Computed values

When GaYO3 (C2/m, no. 12) is calculated with PBEsol, the volume of the conventional unit cell (Z = 4) is 267.8 Å³ and the volume per atom is 13.39 Å³.
We ran SevenNet-l3i5 (machine-learned potential) on Ru3Ni2 (Immm, no. 71) and found that its volume of the conventional unit cell (Z = 2) is 127.9 Å³.
When PdMgSrSi2 (I-4m2, no. 119) is calculated with r2SCAN+rVV10, the unit-cell volume is 195.9 Å³, the number of atoms in the cell is 10 and the volume per atom is 19.59 Å³.
When PtNbTaS6 (Cm, no. 8) is calculated with LDA, the unit-cell volume is 342.5 Å³ and the number of formula units Z is 2.
We ran r2SCAN+D3(BJ) on NbCs2F4 (I4/mmm, no. 139) and found that its volume of the unit cell (14 atoms) is 275.9 Å³.
When NiP4 (Pc, no. 7) is calculated with r2SCAN, the conventional cell volume (Z = 2) is 162.1 Å³.
We ran PBE on Hg6STe5 (Cm, no. 8) and found that its unit cell volume (Z = 2) is 844.4 Å³.
When CdMgS2 (R3m, no. 160) is calculated with PET-MAD-S 1.6 (machine-learned potential), the unit cell volume (hexagonal axes) is 287.9 Å³ and the number of formula units Z is 3.
We ran AM05 on Rh3Pd (P-6m2, no. 187) and found that its unit cell volume (Z = 1) is 54.90 Å³ and its volume per atom is 13.72 Å³.
When 2H-tungsten ditelluride is calculated with r2SCAN+rVV10, the cell volume is 154.1 Å³, the number of formula units Z is 2 and the volume per atom is 25.69 Å³.
When Li4UO5 (I4/m) is calculated with rev-vdW-DF2, the cell volume is 199.8 Å³, the number of formula units Z is 2 and the volume per atom is 9.991 Å³.
When Ca2BeSb2 (Ibam) is calculated with r2SCAN+rVV10, the unit cell volume (20 atoms) is 524.0 Å³ and the volume per atom is 26.20 Å³.
When Na2S (sodium sulfide) (P6_3/mmc, no. 194) is calculated with PBEsol, the cell volume (Z = 2) is 119.8 Å³.
We ran SevenNet-l3i5 (machine-learned potential) on LiGe3P3 (Pmc2_1, no. 26) and found that its cell volume is 291.7 Å³ and its number of atoms in the cell is 14.
We ran PBEsol on wurtzite indium antimonide (P6_3mc, no. 186) and found that its cell volume V is 137.9 Å³ and its number of formula units Z is 2.
When ReSi (P213) is calculated with HSE06+D3, the volume of the conventional unit cell (Z = 4) is 103.9 Å³.